Formula & Space group & Functional & Result \\
\hline
Co$_{4}$Ir$_{5}$ & No. 139 & DFT (r2SCAN) & mean net atomic charge of Co from Bader analysis 0.38 e; mean net atomic charge of Ir from Bader analysis -0.30 e \\
S$_{6}$ScTi$_{3}$ & No. 2 & DFT (r2SCAN) & mean net atomic charge of Sc from Bader analysis 1.84 e; mean net atomic charge of Ti from Bader analysis 1.72 e; mean net atomic charge of S from Bader analysis -1.17 e \\
KCaP3O9 & Pnma & DFT (r2SCAN) & mean net atomic charge of K from Bader analysis 0.92 e; mean net atomic charge of Ca from Bader analysis 1.69 e; mean net atomic charge of P from Bader analysis 3.86 e; mean net atomic charge of O from Bader analysis -1.58 e \\
Ca$_{6}$Se$_{5}$Te & No. 12 & r2SCAN+rVV10 & mean net atomic charge of Ca from Bader analysis 1.49 e; mean net atomic charge of Te from Bader analysis -1.44 e; mean net atomic charge of Se from Bader analysis -1.51 e \\